Simulation summary

According to r²SCAN, Pt4PdSr2Si3 [P-4m2, no. 115] has a CIELAB lightness L* of 78, an a* of 1, a yellowness (b*) of 3 and a metric chroma C*_ab of 3.